Simulation summary

Sr2PtCu (space group Amm2, #38)
functional: DFT-r2SCAN
unscreened plasma energy of free electrons: 3.79 eV
least unscreened plasma energy over polarisations: 2.81 eV
lowest plasmon: 6.66 eV
plasmonic quality −ε1/ε2 at 633 nm: 0.09
sunlight absorbed by an opaque piece: 51 %
daylight through a 10 nm film: 39 %

D024 HfPd3 (space group P63/mmc, #194)
functional: LAK
lattice constant a: 5.725 Å
lattice constant c: 9.382 Å
measured: a = 5.606, c = 9.211 Å (TiNi3 type)

CuCoInO4 (space group P2/m, #10)
functional: r2SCAN+U
volume: 11.5 Å³ per atom

Co2Pt3 (space group Fmmm, #69)
functional: DFT-PBEsol
remark: doubtful: it relaxed to a cell whose proportions differ from the given one's by over 8%
density of states within about 0.4 eV of the Fermi level: 1.090 states/eV per atom
spin polarisation near the Fermi level: -46.90 %
shear modulus (Hill average): 119.5 GPa
Young's modulus (Hill average): 310.8 GPa
elastic constant C11: 482.2 GPa
elastic constant C12: 118.0 GPa

kesterite Cu2ZnGeS4 (space group I-4), Ga substituting for Cu (site 1 of 2), 1 in 8
functional: DFT-r2SCAN
remark: doubtful: two programs disagree under PBEsol
extinction coefficient at 589 nm: 0.658

W5Si3 (space group I4/mcm)
functional: DFT-PBEsol
net moment: 0.00 μB per atom

cubic HfO2(110) with a TiW(110) [bcc (110)] overlayer
functional: r2SCAN+rVV10
shortest distance across: 2.12 Å
interface dipole: 2.68 eV

Fm-3m TaN(100) on P4/nmm TaMoN(001), fit 2
functional: r2SCAN+rVV10
work of separation: 1.75 J/m²
shortest distance across: 2.04 Å
contact potential: 0.444 eV

CsRb2Na3P2 (space group R-3m, #166)
functional: DFT-HSE06
remark: without LO-TO splitting
top optical phonon: 306 cm⁻¹

Sr2Pb3O8 (space group C2/m)
functional: DFT-r2SCAN
mean electron mass: 0.39 electron masses

Ta2Pd3S8 (space group Pbam, #55)
functional: DFT-r2SCAN
elastic constant (C11): 31.5 GPa
elastic constant (C12): 13.4 GPa
elastic constant (C13): 8.8 GPa
elastic constant (C22): 43.7 GPa
elastic constant (C23): 10.7 GPa
elastic constant (C33): 148 GPa

CuMo2SbO8 (space group C2/c, #15), for T = 300 K
functional: DFT-r2SCAN
cubic forces at classical thermal displacements percent of harmonic: 16
four phonon percent of heat carrying phonons scattering: 10
tunnelling percent of conductivity: 28

Sc2PTe2 (space group R-3m)
functional: r2SCAN+rVV10
mean Bader charge (Sc): 1.66 e
mean Bader charge (P): -1.77 e
mean Bader charge (Te): -0.78 e

Ta2WTiC4 (space group Amm2, #38)
functional: DFT-r2SCAN
density: 11.98 g/cm³
mean distance to the nearest neighbour: 2.193 Å
lattice constant a: 2.997 Å
lattice constant b: 5.656 Å
lattice constant c: 10.49 Å
mean distance from the Ti site to its 6 nearest neighbours: 2.278 Å

Ag2CuMgCl6 (space group P1, #1)
functional: DFT-r2SCAN
energy of formation: -1.08 eV per atom

NbN2F5 (space group Imm2)
functional: r2SCAN+rVV10
remark: without LO-TO splitting
top optical phonon: 2416 cm⁻¹

alpha-tin monoselenide (space group Pnma, #62), two-dimensional crystal, 2-layer-thick film
functional: rev-vdW-DF2
cleavage energy: 0.49 J/m²

CaIrF6 (space group C2/m)
functional: r2SCAN+rVV10 shifted to the HSE06 gap
refractive index at long wavelengths: 1.64
electronic permittivity: 2.69
refractive index at 589 nm: 1.68
birefringence at long wavelengths: 0.079
birefringence at 589 nm: 0.076
onset of direct absorption at 1 per μm: 2.40 eV

ZrSSe/GaTe heterobilayer
functional: HSE06 with r2SCAN's spin-orbit shift
theoretical lower sheet's gap: 2.105 eV
theoretical upper sheet's gap: 1.376 eV

RbTlGeSe2S (space group C2/m, #12)
functional: r2SCAN+rVV10
distance to the next valence band: 0.05 eV

Zr3N2 (space group R-3m, #166)
functional: DFT-r2SCAN
unscreened plasma energy of free electrons: 2.86 eV
least unscreened plasma energy over polarisations: 2.53 eV
lowest plasmon: 15.45 eV
plasmonic quality −ε1/ε2 at 633 nm: 0.25
sunlight absorbed by an opaque piece: 43 %
daylight through a 10 nm film: 33 %

Na3VTe4 (space group R3m, #160), pressure: 3 GPa
functional: MACE-MPA-0+D3(BJ) (machine-learned potential)
volume: 25.8 Å³ per atom

Cs2ReF6 (space group P-3m1), -1.5% biaxial strain in the (0001) plane
functional: DFT-r2SCAN
strain normal to the (0001) plane: 1.801 %

YBiO3 (space group R-3, #148)
functional: DFT-r2SCAN
energy above hull: 79 meV/atom
cohesive energy: 5.50 eV/atom
density: 7.43 g/cm³
formation energy with spin-orbit coupling: -2.427 eV/atom